Simulation summary

According to AM05, CdPbRb2Br6 (P4/mmm, no. 123) has a conventional cell volume of 382.2 Å³ and a number of formula units Z of 1. According to PET-OMat-S (machine-learned potential), Cd5SSe4 (Imm2) has a unit cell volume of 582.1 Å³, a number of formula units Z of 2 and a volume per atom of 29.11 Å³. According to r2SCAN+rVV10, SnHgS (Cmme, no. 67) has a unit cell volume of 299.3 Å³, a number of formula units Z of 4 and a volume per atom of 24.94 Å³. At the optB88-vdW level, 2H-tantalum disulfide shows a conventional cell volume of 118.1 Å³ and a number of atoms in the cell of 6. According to GAM, Hf2CO (P4/nmm, no. 129) has a volume of the conventional unit cell (8 atoms) of 98.08 Å³. At the MACE-MPA-0+D3(BJ) (machine-learned potential) level, AsTaO4 (Pnna) shows a volume of the unit cell of 324.6 Å³, a number of formula units Z of 4 and a volume per atom of 13.53 Å³. According to WC, TaTi3Si4 (Pm) has a cell volume of 117.8 Å³ and a number of atoms in the cell of 8. According to PET-OMAD-S (machine-learned potential), ZrSi5Ge5C (Cm) has a conventional cell volume of 481.6 Å³ and a number of atoms in the cell of 24. At the HSE06 hybrid DFT level, Ga3NPAs (Imm2, no. 44) shows a conventional cell volume (12 atoms) of 212.0 Å³. According to r2SCAN+rVV10, BeLi4I6 (Cc, no. 9) has a unit-cell volume (44 atoms) of 1394 Å³. According to r2SCAN+rVV10, TlRbTe (P213, no. 198) has a volume of the conventional unit cell (Z = 4) of 512.6 Å³. According to r2SCAN meta-GGA, GaZn2Rh4Mg (P4/mmm, no. 123) has a unit-cell volume (Z = 1) of 109.0 Å³. According to r2SCAN meta-GGA, Zr2Ir (I4/mmm) has a cell volume V (Z = 2) of 115.8 Å³. According to PBE+U, Ag4SO (P-43m, no. 215) has a cell volume (6 atoms) of 133.2 Å³. At the CAM-B3LYP+SOC level, Ga2B4As3Sb3 (P3m1, no. 156) shows a volume of the conventional unit cell of 225.3 Å³, a number of atoms in the cell of 12 and a volume per atom of 18.77 Å³. At the SevenNet-l3i5 (machine-learned potential) level, ytterbium(II) bromide (YbBr2) (Pnnm, no. 58) (remark: doubtful) shows a unit cell volume (Z = 2) of 202.0 Å³. At the r2SCAN meta-GGA level, KHCl2 (C2/m, no. 12) shows a unit cell volume of 245.8 Å³ and a number of atoms in the cell of 8. At the AM05 level, Ga3RuSr (I4mm, no. 107) shows a conventional cell volume of 199.8 Å³ and a number of atoms in the cell of 10. According to PET-OMat-S (machine-learned potential), In3PdRh2Mg3 (P-62m, no. 189) has a unit cell volume of 164.5 Å³ and a number of atoms in the cell of 9. At the r2SCAN meta-GGA level, Ge(TeO3)2 (P21/c) shows a unit cell volume (Z = 2) of 276.1 Å³. At the MACE-MPA-0 (machine-learned potential) level, ZrSiGeO6 (P2, no. 3) shows a unit cell volume of 168.0 Å³ and a number of formula units Z of 1. At the DFT (PBEsol) level, TcIrPt (Cmcm) shows a cell volume of 171.2 Å³ and a number of formula units Z of 4. According to r2SCAN+D3(BJ), Pd2MgCa2 (C2/m, no. 12) has a cell volume V (10 atoms) of 221.1 Å³. According to optB88-vdW, HfSbSe4 (C2/m, no. 12) has a unit-cell volume of 324.4 Å³ and a number of atoms in the cell of 12. According to PET-OMat-S (machine-learned potential), SnCoCuAu (P3m1, no. 156) has a unit cell volume of 69.87 Å³, a number of formula units Z of 1 and a volume per atom of 17.47 Å³. At the optB88-vdW level, Al4CuNi2Co (Pmmm, no. 47) shows a unit cell volume of 97.59 Å³, a number of atoms in the cell of 8 and a volume per atom of 12.20 Å³. According to r2SCAN meta-GGA, Ta2Nb2Ru (I4/mmm) has a unit cell volume of 169.7 Å³ and a number of atoms in the cell of 10. At the r2SCAN meta-GGA level, Ag3TiF7 (R3m) shows a unit cell volume (hexagonal axes) of 435.9 Å³ and a number of formula units Z of 3. At the r2SCAN meta-GGA level, Zn8Ir2Rh (Immm, no. 71) shows a volume of the unit cell of 310.6 Å³ and a number of formula units Z of 2. At the DFT (PBE) level, LiBe2AlS4 (Pmn21) shows a volume of the conventional unit cell (16 atoms) of 272.3 Å³. At the r2SCAN meta-GGA level, Zn4HgCd3Se8 (R3m, no. 160) shows a volume of the conventional unit cell (hexagonal axes) of 1239 Å³, a number of atoms in the cell of 48 and a volume per atom of 25.81 Å³. At the r2SCAN meta-GGA level, Sc2ThCaSi2 (P4/nmm, no. 129) shows a volume of the conventional unit cell (12 atoms) of 291.7 Å³.